compound & space group & method & result \\
\hline
Cl6CsCuNi & C2, No. 5 & r²SCAN+U+rVV10 & calculated smallest direct band-gap energy E_g,dir 0.42 eV \\
As2La6Se3Te & C2/m, No. 12 & r²SCAN+rVV10 & elastic stiffness C44 74.2 GPa; elastic stiffness C55 30.9 GPa; elastic stiffness C66 26.1 GPa; elastic stiffness C15 22.4 GPa; elastic stiffness C25 -11.3 GPa; elastic stiffness C35 -9.4 GPa \\
Cs2KRbSe2 & P-4m2 & WC & calculated lowest direct band-gap energy E_dir 1.835 eV \\
BaIn2Sn9 & R-3m, No. 166 & r2SCAN & 450 nm reflectance 76 %; 550 nm reflectance 71 %; 633 nm reflectance 73 %; 650 nm reflectance 73 % \\